r²SCAN run on Cs4Sc2S5 [P-1], (1-21) surface finished: E_surf = 0.19 J/m2
r²SCAN run on K2GeAs2 [Ibam], (130) surface finished: E_surf = 0.26 J/m2
r²SCAN run on Ta2CrB2 [P4/mbm], (211) surface, no spin finished: E_surf = 3.75 J/m2
r²SCAN run on Ca2Pd2Sn [C2/c], (110) surface finished: E_surf = 0.92 J/m2
LDA run on Y3Te2Se [I4/mmm], (001) surface, 9.1 Å film (remark: doubtful: it includes the strain energy of another functional's geometry) finished: E_surf = 0.42 J/m2
r²SCAN run on MgCoNi [Imma], (301) surface finished: E_surf = 1.91 J/m2
MACE-MPA-0 (machine-learned potential) run on LaPdAgSn2 [P4/nmm], (100) surface, 6.8 Å film finished: E_surf = 0.86 J/m2
r²SCAN run on SrSc2O4 [Pnma], (100) surface finished: E_surf = 1.21 J/m2
r²SCAN run on Zr3W2GaC4 [P63/mmc], (10-10) surface finished: E_surf = 2.17 J/m2
r²SCAN run on HfZnGa2 [P4/mmm], (100) surface finished: E_surf = 1.44 J/m2
r²SCAN run on β-Fe2O(PO4), (110) surface, half a layer of Fe2O4 termination above OP, Fe2O4 and OP, pattern: 1 of 2 that end so finished: E_surf = 1.28 J/m2
r²SCAN run on BaPtAuBi2 [P21/m], (100) surface, 10.0 Å film finished: E_surf = 0.56 J/m2
r²SCAN run on InSnSbO6 [P42nm], (110) surface finished: E_surf = 1.26 J/m2
r²SCAN+rVV10 run on SbS2 [C2/m], (31-1) surface, S termination above Sb finished: E_surf = 0.29 J/m2
GGA-PBEsol run on Ta4Ir5As5 [I-4], (110) surface (remark: may be polar) finished: E_surf = 1.83 J/m2
r²SCAN run on Li2Zn3GeP4 [I-42m], (112) surface (remark: may be polar) finished: E_surf = 0.77 J/m2